- RuMoGe₂Si₂ (Amm2): GGA-PBE unit cell volume (12 atoms) 172.7 Å³
- Sc₆AsP₄Bi (C2/m): r²SCAN unit cell volume (Z = 2) 490.6 Å³
- SrFeAl₂ (P2₁/m): GGA-PBEsol unit cell volume 165.0 Å³, number of formula units Z 2
- Co4Ni5H (I4/mmm): r²SCAN unit cell volume (20 atoms) 195.4 Å³, volume per atom 9.770 Å³
- CdCuF₃ (P2/m): GGA-PBE unit cell volume 86.93 Å³, number of formula units Z 1
- GeSi₂ (P3̄m1): GGA-PBE unit cell volume 128.3 Å³, number of atoms in the cell 6
- In₄AsSb₃ (P4̄3m): GGA-PBEsol unit cell volume 264.3 Å³, number of atoms in the cell 8
- EuGeN2 (P3m1): GGA-PBEsol unit cell volume (Z = 1) 61.43 Å³
- GeSiO₄ (Cmmm): PET-MAD-S 1.6 (machine-learned potential) unit cell volume 102.5 Å³, number of atoms in the cell 12, volume per atom 8.538 Å³
- MnAu₃Sn₄ (P3̄m1): r²SCAN unit cell volume 179.5 Å³, number of atoms in the cell 8
- NaBa₇Bi₃Te₃ (R3): r²SCAN+rVV10 unit cell volume (hexagonal axes) 1711 Å³, number of atoms in the cell 42
- Ca2ZnSeO6 (R-3): GGA-PBEsol unit cell volume (hexagonal axes, 30 atoms) 328.2 Å³, volume per atom 10.94 Å³